First-principles data

| compound | space group | method | remark | result |
|---|---|---|---|---|
| CuBiTe2 | R-3m | DFT-PBEsol | - | volume of the unit cell (hexagonal axes, Z = 3) 308.3 Å³; volume per atom 25.69 Å³ |
| rock-salt magnesium selenide | - | DFT-PBEsol | - | unit cell volume (Z = 4) 161.7 Å³ |
| SnHfPb₂O₆ | P4/mmm, #123 | DFT-r2SCAN | - | cell volume V (10 atoms) 138.3 Å³; volume per atom 13.83 Å³ |
| In₅Ag₂ | C2/m, #12 | DFT-r2SCAN | - | cell volume V 324.6 Å³; number of atoms in the cell 14; volume per atom 23.18 Å³ |
| CsZnCuSe2 | Cmme | DFT-HSE06 | - | volume of the conventional unit cell 569.3 Å³; number of atoms in the cell 20; volume per atom 28.47 Å³ |
| BaPt2Zn2 | I4/mmm | DFT-r2SCAN | - | cell volume (Z = 2) 209.0 Å³ |
| alpha-quartz-type gallium arsenate | P3₁21, #152 | DFT-r2SCAN | - | volume of the conventional unit cell 247.5 Å³; number of formula units Z 3 |
| Nb₆Rb₃SBr₁₇ | C2/c, #15 | r2SCAN+rVV10 | - | unit cell volume (Z = 4) 3007 Å³ |
| Ti₂SrBaN₄ | I-4, #82 | r2SCAN-L | - | cell volume 261.4 Å³; number of formula units Z 2 |
| Cu₂NiMn | I-4m2, #119 | MACE-MPA-0 (machine-learned potential) | - | cell volume V (Z = 2) 97.71 Å³ |
| TiRh2Pd | P4/mmm | DFT-r2SCAN | - | conventional cell volume 56.68 Å³; number of atoms in the cell 4 |
| Os₃LuB | Pm-3m, #221 | DFT-r2SCAN | - | conventional cell volume (Z = 1) 72.25 Å³ |
| LiAg₃S₂ | Ibam, #72 | CHGNet 0.3.0 (machine-learned potential) | doubtful: it relaxed to a cell whose proportions differ from the given one's by over 8% | unit cell volume 520.6 Å³; number of atoms in the cell 24; volume per atom 21.69 Å³ |
| Ca4V2O7 | Cmce | PBE+U | - | conventional cell volume (Z = 4) 682.8 Å³; volume per atom 13.13 Å³ |
| Pd₆GeSi₂ | P-6, #174 | MACE-MPA-0 (machine-learned potential) | - | cell volume (Z = 1) 133.1 Å³ |
| L12 Rh₃Ta | Pm-3m, #221 | HISS+SOC | - | cell volume 56.47 Å³; number of atoms in the cell 4 |